Crystal  Symmetry  Theory  Remark  Result
monoclinic Bi4PO4I  C2/m, no. 12  DFT-PBEsol  -  cell volume V 385.7 Å³; number of atoms in the cell 20
Na2Ni3S4  Fmmm  DFT-r2SCAN  -  cell volume V (Z = 4) 649.8 Å³; volume per atom 18.05 Å³
tetragonal PtPb4  P4/nbm, no. 125  EAM (force field)  doubtful: it relaxed to a cell whose proportions differ from the given one's by over 8%  cell volume V 291.5 Å³; number of atoms in the cell 10; volume per atom 29.15 Å³
cubic MgNi3C  Pm-3m, no. 221  r2SCANh  -  cell volume V (5 atoms) 53.60 Å³; volume per atom 10.72 Å³